| formula | symmetry | method | Fröhlich coupling α of the more strongly coupled carrier |
|---|---|---|---|
| CaGa2SiO6 | C2 | PBEsol's bands and phonons, by Fröhlich's formula | 5.9 |
| PdK<sub>2</sub>F<sub>4</sub> | P4/mmm | PBEsol's bands and phonons, by Fröhlich's formula | 8.4 |